Computed values

Within r2SCAN meta-GGA, monoclinic Zn₃RhHf in P2₁/m is found to have a nearest neighbours (Zn–Zn) of 2.46 Å, a nearest neighbours (Rh–Zn) of 2.48 Å and a nearest neighbours (Hf–Rh) of 2.76 Å.
Within r2SCAN meta-GGA, rhombohedral Ga₂Zn₂O₅ in R3m is found to have a flatness of the equilibrium shape of 1 and a mean surface energy of the equilibrium shape of 1.22 J/m².
rhombohedral Zn₆Pu₂Pa in R3̄m was studied in r2SCAN meta-GGA, where its width of hyperbolic range equals 0.00 eV and its mean interband ε2 from 800 to 2500 nm equals 43.
Within r2SCAN meta-GGA, Mg2Zr2Ir3 in R-3m is found to have a states at the Fermi level of 0.49 per eV per atom.
Within r2SCAN meta-GGA, the (100) surface plane of cubic Zn₄P₆N₁₂Se in I4̄3m (terminated by a half-occupied layer of P, with 2 Zn beneath) is found to have an outer atoms move out from slab middle (P) of 0.16 Å.
tetragonal OsBa₂P₂ in I4/mmm (P = 4 GPa) was studied in AM05, where its magnetic moment equals 0.04 μB per atom.
monoclinic In₂BaO₄ in P2₁/m was studied in r2SCAN meta-GGA, where its static dielectric constant equals 12.5.
Within HSE06 hybrid DFT, RbZnAuS2 in Cmme is found to have a calculated least direct gap of 2.77 eV.
Within r2SCAN meta-GGA, tetragonal AuNi₂Mo in P4/mmm is found to have a mean Bader basin volume (Mo) of 13.7 Å³, a mean Bader basin volume (Ni) of 11.6 Å³ and a mean Bader basin volume (Au) of 16.9 Å³.
tetragonal Ga₂MnS₄ in I4̄ (temperature: 300) was studied in Boltzmann equation in the hybrid HSE06, where its mean width of the phonons, as a share of their frequency, at 300 K by the Boltzmann equation in HSE06 equals 0.95 % and its share of the lattice thermal conductivity that is tunnelling between modes at 300 K by the Boltzmann equation in HSE06 equals 0.58 %.
monoclinic Au₂HgS₂ in C2/m was studied in r²SCAN+rVV10, where its energy above hull equals 0.0 meV/atom, its cohesive energy equals 3.04 eV/atom, its density equals 9.16 g/cm³ and its formation energy with spin-orbit coupling equals -0.129 eV/atom.
wolframite-type MoMnO₄ was studied in r²SCAN+U, where its largest atomic moment equals 4.11 μB, its magnetisation equals 0.00 T and its lead of parallel spins over the best other order equals -6 meV per magnetic atom.